Simulation summary

ThCN (C2/m)
functional: HSE06
calculated smallest direct gap: 2.91 eV
calculated SOC-corrected band gap: 2.30 eV
calculated direct gap Eg,dir with spin-orbit coupling included: 2.91 eV

Ti₃Ni₇ (C2/m)
functional: r2SCAN
elastic shear modulus: 88 GPa
Young modulus: 230 GPa

h-boron nitride, defect pair of a magnesium dopant on a boron site and a beryllium dopant on a boron site
functional: HSE06
remark: the host may rearrange around Be_B–Mg_B(+1)
pairing energy ((Be(B)–Mg(B))[1+] from Be(B)[0] + Mg(B)[1+], energy released on pairing): 1.01 eV

BaPd5Ga3 (Cmcm)
functional: r2SCAN
partial DOS of Ba 5d states at EF per eV and Ba atom: 0.49
partial DOS of Pd 4d states at EF per eV and Pd atom: 0.22
partial DOS of Ga 4s states at EF per eV and Ga atom: 0.070
partial DOS of Ga 4p states at EF per eV and Ga atom: 0.53

NbW2B6 (R-3m)
functional: PET-OMat-S (machine-learned potential)
E_f: -0.3 eV/atom

HfTi₃O₈ (Ia3̄)
functional: HSE06
calculated electronic band gap: 3.9 eV

PbY₂TiTa₂O₁₂ (P2₁)
functional: r2SCAN
crystal density: 7.42 g cm⁻³
E_hull (compound itself excluded from the hull): 24 meV per atom
cohesive energy per atom: 6.72 eV/atom

Al2SiSe (I-42d)
functional: r2SCAN
basal-plane hole effective mass: 0.52 m₀
hole effective mass along the c axis: 0.80 m₀

SrThP₂S₈ (P4₂/mbc), T = 300 K
functional: r²SCAN+rVV10
frequency at 50% cumulative lattice thermal conductivity: 30 1/cm
frequency at 90% cumulative lattice thermal conductivity: 61 1/cm

Ca₃Al₂Ge₃ (Cmcm)
functional: r2SCAN
real relative permittivity (n² − k²) at 633 nm: 15
imaginary permittivity ε″ at 633 nm: 15

Ba₂CuAu₃ (Fmmm)
functional: r2SCAN
electron occupation of the 5p subshell per barium atom: 6.0
occupied Ba 5p band center relative to the Fermi level: -14.05 eV
electron occupation of the 3d subshell per copper atom: 9.9
occupied Cu 3d band center relative to the Fermi level: -2.58 eV
electron occupation of the 5d subshell per gold atom: 9.8
occupied Au 5d band center relative to the Fermi level: -4.64 eV

lead manganite (P2/c)
functional: r²SCAN+U+rVV10
electron occupation of the 2p subshell per oxygen atom: 4.9
occupied O 2p band center relative to the Fermi level: -4.33 eV

RbSe₃S (P1̄)
functional: r²SCAN+rVV10
electron effective mass: 0.70 m₀

NiSb on amorphous ZrO2
functional: r2SCAN
remark: a learned potential made the glass
Φm of the separated electrode: 4.526 eV
ideal work of separation with unrelaxed surfaces: 0.197 J m-2

Na₂FeSnF₆ (P1)
functional: r²SCAN+U
mean combined spin moment of each Fe atom and the polarization it induces: 4 Bohr magnetons

K₂Au₂SnS₄ (P1̄), p-type carriers
functional: r²SCAN + SOC
S (600 K, doping 1e+18 cm⁻³): 622 μV K⁻¹
S (600 K, doping 1e+19 cm⁻³): 424 μV K⁻¹
S (600 K, doping 1e+20 cm⁻³): 231 μV K⁻¹
S (600 K, doping 1e+21 cm⁻³): 65 μV K⁻¹

Mg₂ZnSb₂ (P3m1)
functional: r2SCAN
elastic shear modulus: 20.7 GPa
Young modulus: 54.4 GPa
Poisson ratio (ν): 0.31
crystal density: 4.81 g cm⁻³
bulk modulus (K): 48.6 GPa
universal anisotropy index (5G_V/GR + KV/KR − 6): 1.3

CdMg3S2Te2 (Pm), +1.5% biaxial strain in the (001) plane
functional: r2SCAN
cell volume per atom: 29 Å^3/atom

Rb₂FeF₄ (I4/mmm)
functional: r²SCAN+U
Néel temperature: 39 K
mean-field transition temperature TMF: 96 K
TCW: -99 K
magnon bandwidth W: 12 meV
fastest spin-wave speed: 5.6 km/s
experiment: Néel temperature 56 K

GeC (P-6m2), -1% biaxial strain in the (0001) plane
functional: r2SCAN
calculated Eg^dir: 1.895 eV

argentojarosite (AgFe₃(SO₄)₂(OH)₆)
functional: r²SCAN+U
E_f: -1.4 eV/atom

PdCu₂Ag (P4/mmm)
functional: r2SCAN
magnitude of CQ(Cu): 11.0 MHz
highest zero-field quadrupole resonance frequency of the Cu nuclei: 5.56 MHz
zz component of the Ag electric-field-gradient tensor in its principal axis system: 4.78 ×10²¹ V/m²
EFG asymmetry (Ag): 0.00

ScPd₉Te₂ (P4/mmm)
functional: r2SCAN
electron occupation of the 3d subshell per scandium atom: 1.6
occupied Sc 3d band center relative to the Fermi level: -2.70 eV
electron occupation of the 4d subshell per palladium atom: 9.3
occupied Pd 4d band center relative to the Fermi level: -2.72 eV
electron occupation of the 5s subshell per tellurium atom: 1.8
occupied Te 5s band center relative to the Fermi level: -12.36 eV

C₉H₁₄BrNO (Cc)
functional: r²SCAN+rVV10
avg. Bader vol. (C): 8.0 Å³
avg. Bader vol. (H): 6.2 Å³
avg. Bader vol. (O): 16.0 Å³
avg. Bader vol. (N): 8.9 Å³
avg. Bader vol. (Br): 35.2 Å³